Au2GeHgTe4 (space group I-42m); HISS; unit-cell volume (Z = 2) 496.4 Å³
Bi2SbTe5 (space group P-3m1); r2SCAN+rVV10; unit-cell volume 1642 Å³; number of formula units Z 6; volume per atom 34.21 Å³
GePt2SrZn (space group I-4m2); PET-OMAD-S (machine-learned potential); unit-cell volume 195.4 Å³; number of formula units Z 2
K4PtP2S8 (space group P-1); r2SCAN+rVV10; unit-cell volume 381.3 Å³; number of formula units Z 1
ScTiAg (space group P4/nmm); r2SCAN+SOC; unit-cell volume 115.0 Å³; number of atoms in the cell 6; volume per atom 19.17 Å³
Mg5SSe4 (space group R3m); PBEsol; unit-cell volume (hexagonal axes) 761.8 Å³; number of formula units Z 3
Cs2Cd2SPo2 (space group C2/m); HSE06; unit-cell volume 563.4 Å³; number of atoms in the cell 14
TiSiO4 (space group F-43m); LDA; unit-cell volume 487.6 Å³; number of formula units Z 4
IrMgTlZr (space group F-43m); PET-MAD-S 1.6 (machine-learned potential); unit-cell volume (Z = 4) 296.9 Å³
GeSi (space group C2/c); PET-OMAD-S (machine-learned potential); unit-cell volume (16 atoms) 339.8 Å³
carbon (space group Fd-3m); PET-OMat-S (machine-learned potential); unit-cell volume (8 atoms) 45.64 Å³
NRuZr (space group P4/nmm); HSE06; unit-cell volume (6 atoms) 75.84 Å³; volume per atom 12.64 Å³